DFT results

Task: estimate the r2SCAN meta-GGA result for CoSr3N3 (space group P63/m).
Answer: mean Sr on-site force constant 103 N/m, mean Co on-site force constant 319 N/m and mean N on-site force constant 145 N/m

Q: What does r2SCAN meta-GGA give for BiLuO3 (space group R3c)?
A: The mean Lu on-site force constant is 251 N/m, the mean Bi on-site force constant is 189 N/m and the mean O on-site force constant is 147 N/m.

Q: What does r2SCAN+U give for CoNiLa2O6 (space group R-3)?
A: The mean La on-site force constant is 167 N/m, the mean Ni on-site force constant is 249 N/m, the mean Co on-site force constant is 457 N/m and the mean O on-site force constant is 156 N/m.

Task: estimate the r2SCAN+U result for trirutile Fe2LiF6 (space group P42nm).
Answer: mean Li on-site force constant 46 N/m, mean Fe on-site force constant 261 N/m and mean F on-site force constant 116 N/m

Q: What does r2SCAN meta-GGA give for HfYSbO6 (space group P-31c)?
A: The mean Y on-site force constant is 176 N/m, the mean Hf on-site force constant is 377 N/m, the mean Sb on-site force constant is 599 N/m and the mean O on-site force constant is 215 N/m.

Task: estimate the r2SCAN meta-GGA result for Na2TeO4 (space group Pbcn).
Answer: mean Na on-site force constant 63 N/m, mean Te on-site force constant 738 N/m and mean O on-site force constant 227 N/m

Task: estimate the r2SCAN meta-GGA result for MgCu2Se2 (space group R-3m).
Answer: mean Cu on-site force constant 50 N/m, mean Mg on-site force constant 70 N/m and mean Se on-site force constant 107 N/m

Q: What does r2SCAN+rVV10 give for Ba3SrCa2Te6 (space group C2/m)?
A: The mean Ba on-site force constant is 65 N/m, the mean Sr on-site force constant is 67 N/m, the mean Ca on-site force constant is 51 N/m and the mean Te on-site force constant is 63 N/m.

Q: What does r2SCAN meta-GGA give for SnGaAsO6 (space group P-31c)?
A: The mean Ga on-site force constant is 326 N/m, the mean Sn on-site force constant is 348 N/m, the mean As on-site force constant is 567 N/m and the mean O on-site force constant is 268 N/m.

Q: What does r2SCAN meta-GGA give for NbZr4C5 (space group I4/mmm)?
A: The mean Zr on-site force constant is 283 N/m, the mean Nb on-site force constant is 178 N/m and the mean C on-site force constant is 205 N/m.

Q: What does r2SCAN meta-GGA give for CrScN2 (space group R-3m)?
A: The mean Sc on-site force constant is 263 N/m, the mean Cr on-site force constant is 248 N/m and the mean N on-site force constant is 245 N/m.

Q: What does r2SCAN meta-GGA give for MoZnCa2O6 (space group R3)?
A: The mean Ca on-site force constant is 118 N/m, the mean Zn on-site force constant is 138 N/m, the mean Mo on-site force constant is 569 N/m and the mean O on-site force constant is 194 N/m.